{"compound": "rhombohedral Ag3Pt8Y", "space_group": "R3m", "method": "r2SCAN meta-GGA", "mean Bader basin volume (Y) [Å³]": 14.0, "mean Bader basin volume (Pt) [Å³]": 18.2, "mean Bader basin volume (Ag) [Å³]": 16.8}
{"compound": "monoclinic CuBF5", "space_group": "C2/c", "method": "r2SCAN+U", "mean Bader basin volume (Cu) [Å³]": 9.0, "mean Bader basin volume (B) [Å³]": 1.0, "mean Bader basin volume (F) [Å³]": 14.5}
{"compound": "C6H4N2S2", "space_group": "P212121", "method": "r2SCAN+rVV10", "mean Bader basin volume (C) [Å³]": 10.5, "mean Bader basin volume (H) [Å³]": 5.7, "mean Bader basin volume (N) [Å³]": 16.0, "mean Bader basin volume (S) [Å³]": 24.2}
{"compound": "triclinic C16H28Cu4I4N4O2S2", "space_group": "P-1", "method": "r2SCAN+rVV10", "mean Bader basin volume (I) [Å³]": 46.7}
{"compound": "tetragonal Pd5Y4La", "space_group": "P4/mmm", "method": "r2SCAN meta-GGA", "mean Bader basin volume (La) [Å³]": 22.6, "mean Bader basin volume (Y) [Å³]": 15.5, "mean Bader basin volume (Pd) [Å³]": 27.1}
{"compound": "K2Ca(CO3)2", "space_group": "R-3m", "method": "r2SCAN meta-GGA", "mean Bader basin volume (K) [Å³]": 18.5, "mean Bader basin volume (Ca) [Å³]": 11.7, "mean Bader basin volume (C) [Å³]": 3.3, "mean Bader basin volume (O) [Å³]": 15.8}
{"compound": "orthorhombic AlZnSr2", "space_group": "Amm2", "method": "r2SCAN meta-GGA", "mean Bader basin volume (Sr) [Å³]": 24.7, "mean Bader basin volume (Zn) [Å³]": 41.5, "mean Bader basin volume (Al) [Å³]": 38.7}
{"compound": "trigonal Sc2CBr2", "space_group": "P-3m1", "method": "r2SCAN+rVV10", "mean Bader basin volume (Sc) [Å³]": 9.9, "mean Bader basin volume (C) [Å³]": 18.9, "mean Bader basin volume (Br) [Å³]": 30.4}
{"compound": "monoclinic SrGe3Se4", "space_group": "Pm", "method": "r2SCAN+rVV10", "mean Bader basin volume (Sr) [Å³]": 18.4, "mean Bader basin volume (Ge) [Å³]": 20.1, "mean Bader basin volume (Se) [Å³]": 29.6}
{"compound": "tetragonal TcRb2IBr5", "space_group": "I4mm", "method": "r2SCAN+rVV10", "mean Bader basin volume (Rb) [Å³]": 28.7, "mean Bader basin volume (Tc) [Å³]": 14.1, "mean Bader basin volume (I) [Å³]": 42.7, "mean Bader basin volume (Br) [Å³]": 36.4}
{"compound": "KTlIn2Br4", "space_group": "P2/m", "method": "r2SCAN+rVV10", "mean Bader basin volume (K) [Å³]": 21.8, "mean Bader basin volume (Tl) [Å³]": 32.9, "mean Bader basin volume (In) [Å³]": 31.9, "mean Bader basin volume (Br) [Å³]": 41.3}
{"compound": "C10H10O4", "space_group": "P-1", "method": "r2SCAN+rVV10", "mean Bader basin volume (C) [Å³]": 9.1, "mean Bader basin volume (H) [Å³]": 5.7, "mean Bader basin volume (O) [Å³]": 16.1}
{"compound": "tetragonal Ga2Au2Y", "space_group": "I4/mmm", "method": "r2SCAN meta-GGA", "mean Bader basin volume (Y) [Å³]": 16.9, "mean Bader basin volume (Au) [Å³]": 23.9, "mean Bader basin volume (Ga) [Å³]": 16.6}
{"compound": "rhombohedral Hf4CaSe8", "space_group": "R-3m", "method": "r2SCAN+rVV10", "mean Bader basin volume (Ca) [Å³]": 13.4, "mean Bader basin volume (Hf) [Å³]": 13.4, "mean Bader basin volume (Se) [Å³]": 32.8}
{"compound": "hexagonal AuCaSi", "space_group": "P-6m2", "method": "r2SCAN meta-GGA", "mean Bader basin volume (Ca) [Å³]": 13.8, "mean Bader basin volume (Au) [Å³]": 30.0, "mean Bader basin volume (Si) [Å³]": 21.7}
{"compound": "monoclinic PaAg2Tl3Se6", "space_group": "C2/m", "method": "r2SCAN+rVV10", "mean Bader basin volume (Tl) [Å³]": 28.7, "mean Bader basin volume (Ag) [Å³]": 18.9, "mean Bader basin volume (Pa) [Å³]": 20.2, "mean Bader basin volume (Se) [Å³]": 29.0}
{"compound": "cubic ZnMgCaSr", "space_group": "F-43m", "method": "r2SCAN meta-GGA", "mean Bader basin volume (Sr) [Å³]": 22.9, "mean Bader basin volume (Ca) [Å³]": 18.0, "mean Bader basin volume (Mg) [Å³]": 38.5, "mean Bader basin volume (Zn) [Å³]": 41.9}
{"compound": "ZrNi9Zn2", "space_group": "P4/mmm", "method": "r2SCAN meta-GGA", "mean Bader basin volume (Zr) [Å³]": 11.8, "mean Bader basin volume (Ni) [Å³]": 11.8, "mean Bader basin volume (Zn) [Å³]": 10.6}
{"compound": "tetragonal Ni9NdSi2", "space_group": "I41/amd", "method": "r2SCAN meta-GGA", "mean Bader basin volume (Nd) [Å³]": 17.3, "mean Bader basin volume (Ni) [Å³]": 11.8, "mean Bader basin volume (Si) [Å³]": 10.9}
{"compound": "Gd3AgO6", "space_group": "P-1", "method": "r2SCAN meta-GGA", "mean Bader basin volume (Ag) [Å³]": 15.7, "mean Bader basin volume (Gd) [Å³]": 14.4, "mean Bader basin volume (O) [Å³]": 13.6}
{"compound": "tetragonal GaCu5P", "space_group": "P4/mmm", "method": "r2SCAN meta-GGA", "mean Bader basin volume (Cu) [Å³]": 12.0, "mean Bader basin volume (Ga) [Å³]": 13.7, "mean Bader basin volume (P) [Å³]": 15.3}
{"compound": "tetragonal Zn2AuSr5", "space_group": "I4/mcm", "method": "r2SCAN meta-GGA", "mean Bader basin volume (Sr) [Å³]": 26.2, "mean Bader basin volume (Au) [Å³]": 59.3, "mean Bader basin volume (Zn) [Å³]": 41.3}
{"compound": "rhombohedral Zn3Pd4", "space_group": "R-3", "method": "r2SCAN meta-GGA", "mean Bader basin volume (Pd) [Å³]": 16.3, "mean Bader basin volume (Zn) [Å³]": 11.1}
{"compound": "hexagonal BiAg2Sr2As", "space_group": "P-6m2", "method": "r2SCAN+rVV10", "mean Bader basin volume (Sr) [Å³]": 20.0, "mean Bader basin volume (Ag) [Å³]": 25.5, "mean Bader basin volume (Bi) [Å³]": 38.2, "mean Bader basin volume (As) [Å³]": 33.4}
{"compound": "Sc6SiSe5", "space_group": "C2/m", "method": "r2SCAN meta-GGA", "mean Bader basin volume (Sc) [Å³]": 11.5, "mean Bader basin volume (Si) [Å³]": 29.6, "mean Bader basin volume (Se) [Å³]": 29.5}
{"compound": "rhombohedral Bi2HgK2Rb2", "space_group": "R-3m", "method": "r2SCAN+rVV10", "mean Bader basin volume (Rb) [Å³]": 35.8, "mean Bader basin volume (K) [Å³]": 28.0, "mean Bader basin volume (Hg) [Å³]": 45.9, "mean Bader basin volume (Bi) [Å³]": 72.9}
{"compound": "tetragonal KCs3Te2", "space_group": "P-4m2", "method": "r2SCAN+rVV10", "mean Bader basin volume (Cs) [Å³]": 43.3, "mean Bader basin volume (K) [Å³]": 27.2, "mean Bader basin volume (Te) [Å³]": 68.3}
{"compound": "orthorhombic Rh5TiZr2", "space_group": "Pbam", "method": "r2SCAN meta-GGA", "mean Bader basin volume (Zr) [Å³]": 12.2, "mean Bader basin volume (Ti) [Å³]": 9.3, "mean Bader basin volume (Rh) [Å³]": 18.3}
{"compound": "monoclinic PtCd2I8", "space_group": "C2/m", "method": "r2SCAN+rVV10", "mean Bader basin volume (Cd) [Å³]": 21.6, "mean Bader basin volume (Pt) [Å³]": 18.9, "mean Bader basin volume (I) [Å³]": 44.6}
{"compound": "tetragonal Zn2Ti3Hf", "space_group": "P4mm", "method": "r2SCAN meta-GGA", "mean Bader basin volume (Hf) [Å³]": 20.3, "mean Bader basin volume (Zn) [Å³]": 19.8}
{"compound": "monoclinic WRbOBr4", "space_group": "C2/m", "method": "r2SCAN+U+rVV10", "mean Bader basin volume (Rb) [Å³]": 26.3, "mean Bader basin volume (W) [Å³]": 12.2, "mean Bader basin volume (O) [Å³]": 13.7, "mean Bader basin volume (Br) [Å³]": 35.0}
{"compound": "orthorhombic Co3La4O10", "space_group": "Fmm2", "method": "r2SCAN+U", "mean Bader basin volume (La) [Å³]": 17.7, "mean Bader basin volume (Co) [Å³]": 7.2, "mean Bader basin volume (O) [Å³]": 11.6}